At the r2SCAN+U, with independent particles level, Rh2MoO6 [P4_2/mnm] shows a 365 nm k value of the film of 1.42 and a Re(ñ) of the film at 365 nm of 2.45.
At the r2SCAN+U with the gap of HSE06, with independent particles level, Sm2MnTiO6 [P2_1/c] shows a 365 nm k value of the film of 0.20 and a Re(ñ) of the film at 365 nm of 2.55.
According to r2SCAN, with independent particles, YBi6S4 [R-3m] has a 365 nm k value of the film of 2.44 and a Re(ñ) of the film at 365 nm of 3.38.
At the r2SCAN, with independent particles level, YFe4Ge2 [Pnnm] shows a 365 nm k value of the film of 2.12 and a Re(ñ) of the film at 365 nm of 2.29.